{"formula": "PrNiO3", "sg": "R-3c", "xc": "DFT-PBEsol", "volume of the conventional unit cell (hexagonal axes, Z = 6) [Å³]": 319.0, "volume per atom [Å³]": 10.63}